Cu₄In₂GaAlS₈ [P4̄], light: 638, lifetime: 1, gap: HSE06, bands: semilocal | AMSET (on r2SCAN's bands) | μ_e in the photovoltaic cell 500.0 cm2/V·s | hole mobility μ_p in the solar cell 21.9 cm2/V·s